Computed values

When PdCrO<sub>2</sub> delafossite is calculated with r2SCAN+U, the Pd 4d partial density of states at the Fermi level per eV per Pd atom is 0.33, the Cr 3d partial density of states at the Fermi level per eV per Cr atom is 0.022 and the O 2p partial density of states at the Fermi level per eV per O atom is 0.033.